First-principles data

monoclinic Ba₆PSe₂Br₃ (C2/m) by r2SCAN+rVV10 -> D(EF) 0.34 per eV per atom
triclinic Zn₆VO₄(PO₄)₃ (P1) by HSE06 -> computed direct gap Eg^dir 4.88 eV
B4PAs2Sb (R3m) by PBEsol -> total (electronic + ionic) dielectric constant 10.5
monoclinic Zr₃Ni₂Ga₄ (C2/m) by r²SCAN -> formation energy from the elements -0.63 eV atom⁻¹